DFT results

- BaSbAsO6 (space group P-31m): r²SCAN unit cell volume (18 atoms) 264.8 Å³
- V2WMo (space group Fm-3m): LAK unit cell volume (16 atoms) 238.2 Å³
- Rh3Sb (space group I4/mmm): PET-OMat-S (machine-learned potential) unit cell volume 123.7 Å³, number of formula units Z 2
- Ge2MgSe2Te (space group Immm): LDA unit cell volume 269.1 Å³, number of atoms in the cell 12
- tetragonal lithium metaborate: PET-OMAD-S+D3(BJ) (machine-learned potential) unit cell volume (16 atoms) 112.4 Å³, volume per atom 7.023 Å³
- HfGe2 (space group Cmcm): r²SCAN unit cell volume (Z = 4) 212.6 Å³
- SnCd4Se5 (space group I-4): r2SCAN+SOC unit cell volume 610.4 Å³, number of atoms in the cell 20
- Ti2ZnO (space group Cmcm): PBEsol unit cell volume 196.0 Å³, number of formula units Z 4
- Cd10P2O4S9F4 (space group P-4): r2SCAN+rVV10 unit cell volume (29 atoms) 593.6 Å³
- CaAsO2Cl (space group P21/m): r²SCAN unit cell volume (10 atoms) 179.1 Å³
- BiMoSbSe5 (space group P1): r2SCAN+rVV10 unit cell volume 858.2 Å³, number of formula units Z 4
- Ba12Pd23B (space group P3m1): r²SCAN unit cell volume 792.7 Å³, number of atoms in the cell 36, volume per atom 22.02 Å³
- Si3H12GaN (space group R3m): vdW-DF2 unit cell volume (hexagonal axes, Z = 3) 657.6 Å³, volume per atom 12.89 Å³
- Cu2GeS3 (space group Imm2): r2SCAN+rVV10 unit cell volume (Z = 2) 216.9 Å³, volume per atom 18.08 Å³
- DyNiPtO4 (space group P-1): r2SCAN+U unit cell volume (28 atoms) 323.4 Å³
- Ga2B2N2SbAs (space group Cm): r²SCAN unit cell volume (Z = 2) 222.2 Å³